{"compound": "In2Ba3Si3", "space_group": "Cmcm", "method": "DFT (r2SCAN)", "In–Si nearest-neighbor distance [Å]": 2.75, "Ba–Si nearest-neighbor distance [Å]": 3.21}
{"compound": "AsP3", "space_group": "Pm", "method": "r2SCAN+rVV10", "closest P–P contact distance [Å]": 2.27, "As–P nearest-neighbor distance [Å]": 2.39}
{"compound": "Sn2Cs3Br3Cl4", "space_group": "Immm", "method": "r2SCAN+rVV10", "Sn–Cl nearest-neighbor distance [Å]": 2.73, "Sn–Br nearest-neighbor distance [Å]": 2.89, "Cs–Cl nearest-neighbor distance [Å]": 3.38, "Cs–Br nearest-neighbor distance [Å]": 3.69}
{"compound": "Pd2AsO6", "space_group": "P4_2/mnm", "method": "DFT (r2SCAN)", "As–O nearest-neighbor distance [Å]": 1.86, "Pd–O nearest-neighbor distance [Å]": 2.00}
{"compound": "TaLa3O7", "space_group": "P-1", "method": "DFT (r2SCAN)", "Ta–O nearest-neighbor distance [Å]": 1.98, "La–O nearest-neighbor distance [Å]": 2.32}
{"compound": "VUSrO6", "space_group": "P312", "method": "r2SCAN+U", "V–O nearest-neighbor distance [Å]": 1.94, "U–O nearest-neighbor distance [Å]": 2.08, "Sr–O nearest-neighbor distance [Å]": 2.55}
{"compound": "Al4PuCe", "space_group": "F-43m", "method": "DFT (r2SCAN)", "closest Al–Al contact distance [Å]": 2.78, "Ce–Al nearest-neighbor distance [Å]": 3.27, "Pu–Al nearest-neighbor distance [Å]": 3.27}
{"compound": "Hf2Sc4C3S3", "space_group": "C2/c", "method": "DFT (r2SCAN)", "Hf–C nearest-neighbor distance [Å]": 2.26, "Sc–C nearest-neighbor distance [Å]": 2.34, "Sc–S nearest-neighbor distance [Å]": 2.63}
{"compound": "KInTe2", "space_group": "I4/mcm", "method": "r2SCAN+rVV10", "In–Te nearest-neighbor distance [Å]": 2.83, "K–Te nearest-neighbor distance [Å]": 3.66}
{"compound": "C12H9BrCl3NO", "space_group": "P-1", "method": "r2SCAN+rVV10", "C–Br nearest-neighbor distance [Å]": 1.90}
{"compound": "Mn2NaAsO6", "space_group": "R3", "method": "r2SCAN+U", "As–O nearest-neighbor distance [Å]": 1.84, "Mn–O nearest-neighbor distance [Å]": 1.89, "Na–O nearest-neighbor distance [Å]": 2.19}
{"compound": "MnGdBr", "space_group": "P-3m1", "method": "r2SCAN+rVV10", "closest Mn–Mn contact distance [Å]": 2.30, "Gd–Br nearest-neighbor distance [Å]": 2.95}
{"compound": "Al2ZrB28", "space_group": "P1", "method": "DFT (r2SCAN)", "closest B–B contact distance [Å]": 1.71, "Al–B nearest-neighbor distance [Å]": 2.02, "Zr–B nearest-neighbor distance [Å]": 2.48}
{"compound": "InPtTe", "space_group": "Pca2_1", "method": "DFT (r2SCAN)", "Pt–Te nearest-neighbor distance [Å]": 2.67, "Pt–In nearest-neighbor distance [Å]": 2.71}
{"compound": "V6Ga7", "space_group": "Cm", "method": "DFT (r2SCAN)", "closest V–V contact distance [Å]": 2.55, "V–Ga nearest-neighbor distance [Å]": 2.56}
{"compound": "Ta2Bi2SrO9", "space_group": "Cmc2_1", "method": "r2SCAN+rVV10", "Ta–O nearest-neighbor distance [Å]": 1.90, "Bi–O nearest-neighbor distance [Å]": 2.05, "Sr–O nearest-neighbor distance [Å]": 2.51}